Simulation summary

With r²SCAN+rVV10 with HSE06 band edges, we obtain for K on Ba's site in BaCaMgSbP (space group Cmc21) (in the growth that favours it most) a formation energy with Fermi level in mid gap of 0.79 eV.
With r2SCAN, we obtain for Ti2TaP2 (space group P4/mbm) an elastic constant (C11) of 298 GPa, an elastic constant (C12) of 89.6 GPa, an elastic constant (C13) of 128 GPa, an elastic constant (C33) of 268 GPa, an elastic constant (C44) of 109 GPa and an elastic constant (C66) of 103 GPa.